First-principles data

| Compound | Symmetry | Theory | Result |
|---|---|---|---|
| Ti2NiCu | P4/nmm, #129 | DFT (PBE) | conventional cell volume 112.4 Å³; number of atoms in the cell 8 |
| SnGeAs2 | C2/m | r2SCAN+rVV10 | conventional cell volume 1229 Å³; number of formula units Z 12 |
| ordered SbP0.5As1.5Ga | Pmm2, #25 | PET-OMAD-S (machine-learned potential) | conventional cell volume 210.1 Å³; number of atoms in the cell 8; volume per atom 26.26 Å³ |
| Ru2Sn3 | I-42m, #121 | r2SCAN meta-GGA | conventional cell volume 465.8 Å³; number of formula units Z 4 |
| ZrSiGe2O8 | P2/m, #10 | DFT (PBEsol) | conventional cell volume 118.0 Å³; number of formula units Z 1 |
| Ba3ZrHf2O9 | P4/mmm, #123 | DFT (PBEsol) | conventional cell volume 217.0 Å³; number of atoms in the cell 15 |
| Na2NiF6 | Fm-3m | DFT (PBEsol) | conventional cell volume 423.6 Å³; number of atoms in the cell 36 |
| WTeO6 | P21, #4 | DFT (PBEsol) | conventional cell volume 210.4 Å³; number of formula units Z 2; volume per atom 13.15 Å³ |